Computed values

Within r2SCAN+U+rVV10, Mn3F8 (P2, #3) is found to have a ΔHf of -2.79 eV/atom. Li2HgSiTe4 (I-42m, #121) was studied in r2SCAN+rVV10, where its ΔHf equals -0.51 eV/atom. Within DFT-PBE, La5Ru2Sn (I4/mcm, #140) is found to have a ΔHf of -0.43 eV/atom. Within DFT-r2SCAN, Sc2Ni4PbSn (P4/mmm, #123) is found to have a ΔHf of -0.41 eV/atom. Within r2SCAN+U, Rb3VNF5 (I4/m, #87) is found to have a ΔHf of -2.64 eV/atom. Within DFT-r2SCAN, MAX-phase niobium germanium carbide is found to have a ΔHf of -0.60 eV/atom. Within r2SCAN+D4, Hg9O8F2 (P-1, #2) (spin polarization neglected) is found to have a ΔHf of -0.61 eV/atom. Within DFT-r2SCAN, BaSrO2 (P4/nmm) is found to have a ΔHf of -2.84 eV/atom. Ta5IrSi2 (I4/mcm, #140) (spin polarization neglected) was studied in DFT-PBE, where its ΔHf equals -0.52 eV/atom. monoclinic potassium holmium double tungstate was studied in DFT-HSE06, where its ΔHf equals -2.58 eV/atom. Within PET-OMAD-S (machine-learned potential), zinc silicon nitride (ZnSiN2) (P3m1, #156) is found to have a ΔHf of -0.62 eV/atom. Within DFT-PBEsol, ScPd4PtH4 (Cmmm, #65) is found to have a ΔHf of -0.47 eV/atom.